According to HSE06 + spin-orbit coupling, p-type carriers in cubic Zr3N4 has a Seebeck coefficient α for a doping density of 1e+18/cm³ at 900 K of 695 μV K⁻¹, a Seebeck coefficient α for a doping density of 1e+19/cm³ at 900 K of 497 μV K⁻¹, a Seebeck coefficient α for a doping density of 1e+20/cm³ at 900 K of 304 μV K⁻¹ and a Seebeck coefficient α for a doping density of 1e+21/cm³ at 900 K of 133 μV K⁻¹.

According to DFT-HSE06, GaLiSSe in I2_12_12_1 (ε_biax = -3% in the (010) plane, all other strains zero) (remark: without LO-TO splitting) has a highest-frequency Γ mode without LO–TO splitting of 414 cm^-1.

At the DFT-r2SCAN level, ZnPt2Ba6 in P-31m shows a net magnetization of 0.0 μ_B/atom.

According to r2SCAN+rVV10, UH12C8O6 in P-1 has a 6d orbital population per U atom (occupied states) of 1.7, a VBM-referenced center of mass of the occupied U 6d partial DOS of -3.26 eV, a 5f orbital population per U atom (occupied states) of 2.6, a VBM-referenced center of mass of the occupied U 5f partial DOS of -1.44 eV, a 1s orbital population per H atom (occupied states) of 0.7 and a VBM-referenced center of mass of the occupied H 1s partial DOS of -3.47 eV.

According to r2SCAN + spin-orbit coupling, Tl2GaAlS4 in I-4 has a valence-band spin splitting of 0.00 meV and a spin-splitting energy ΔE (CB) of 550 meV.

According to DFT-PBEsol, a Ga-on-Ge substitution in Cr3Ge in Pm-3n (1 of 8 replaced) has a N(E) within ~0.4 eV of EF of 0.735 states/eV per atom.

According to DFT-r2SCAN, Sc2CsF7 in Cmmm has a shortest Sc–F bond length of 2.06 Å and a shortest Cs–F bond length of 2.93 Å.

At the HSE06+D3(BJ) level, AlLa2SbTe6 in Cm shows a computed band gap Eg of 1.0 eV.

At the DFT-r2SCAN level, Co2Zr2HfSc2 in P1 ([100] axis strained uniaxially by +2%) shows a V/N of 20 Å3/atom.

According to DFT-r2SCAN, BaPtP2O8 in C2/m (T = 300 K) has a cutoff frequency for 50% of the phonon heat transport of 69 cm^-1 and a cutoff frequency for 90% of the phonon heat transport of 279 cm^-1.

According to DFT-r2SCAN, RhKRbF6 in P3m1 has an E above hull of 4 meV atom⁻¹, a cohesive energy of 3.82 eV per atom and a mass per unit volume of 4.11 g cm⁻³.

According to r2SCAN with HSE06 band edges, a Cl-on-O substitution in GeSe2O6 in Pa-3 has an unpaired-spin count for q = +1 of 0.00, an unpaired-spin count for q = 0 of 1 and an unpaired-spin count for q = -1 of 0.00.

At the DFT-r2SCAN level, Co2MoTa3 in Fmm2 shows a V/N of 15 Å3/atom.

At the DFT-r2SCAN level, NbC6 in P6/mmm shows a ΔHf of 0.3 eV per atom.

At the DFT-PBEsol level, In2MgGeO6 in R3 shows a softest optical mode frequency at q = 0 (negative if unstable) of 137.4 cm^-1, an average high-frequency dielectric constant of 4.422, a n_avg (long-wavelength limit, mean over directions) of 2.103 and a ne − no of -0.059.

According to DFT-r2SCAN, Ir4RhMo5 in P4/mmm has a computed band gap Eg of 0.0 eV.

At the DFT-r2SCAN level, SnCo3La3 in P6_3/m shows a maximum local spin magnetic moment μ_spin within a sphere of 1.61 μ_B.

At the DFT-r2SCAN level, Ca3BaGe8 in R32 shows an a-axis lattice constant of 9.542 Å, a unit cell dimension c of 11.28 Å, a mass per unit volume of 4.696 g cm⁻³, a mean nearest-neighbor separation of 2.713 Å, a shortest Ge–neighbor distance in the first coordination shell of 2.469 Å and a longest center-to-vertex distance in the Ge coordination polyhedron of 2.516 Å.

At the HSE12s level, a Cr-on-Ti substitution (15-fold site) in Ti5Si3 in P6_3/mcm (1 of 20 replaced) shows a N(E) within ~0.4 eV of EF of 0.417 states/eV per atom, a DOS spin polarization near EF of 3.59 % and a maximum local spin moment of 3.537 μ_B.

At the DFT-r2SCAN level, HfCdBi2O6 in R3 shows a 6s orbital population per Bi atom (occupied states) of 1.8, a VBM-referenced center of mass of the occupied Bi 6s partial DOS of -8.11 eV, a 6p orbital population per Bi atom (occupied states) of 1.3, a VBM-referenced center of mass of the occupied Bi 6p partial DOS of -3.49 eV, a 4d orbital population per Cd atom (occupied states) of 9.9 and a VBM-referenced center of mass of the occupied Cd 4d partial DOS of -6.58 eV.

At the r2SCAN with HSE06 band edges level, a N vacancy in Hf3O3N2 in Cm (on the 2a site, fractional coordinates 0.82, 0, 0.06) (remark: further charges may be stable) shows a zero-phonon transition energy for hole capture by the q = +1 defect of 2.39 eV, a mean energy of the phonons coupled to hole capture by a centre of charge +1 of 51 meV and an emission maximum assuming radiative hole capture by a center of charge +1 of 1.66 eV.

According to r2SCAN+rVV10, YPSe2S2 in P-1 has a mean Y on-site force constant of 123 N/m, a mean P on-site force constant of 340 N/m, a mean Se on-site force constant of 125 N/m and a mean S on-site force constant of 156 N/m.

At the DFT-r2SCAN level, Y2CaSe3 in P-3m1 shows a resistivity × MFP, worst axis of 125 ×10⁻¹⁶ Ω m².

According to DFT-r2SCAN, Ga3CuAs2Te2 in P-4m2 has a hole Fröhlich mass of 0.33 m0 and an electron effective mass in the Fröhlich model of 0.051 m0.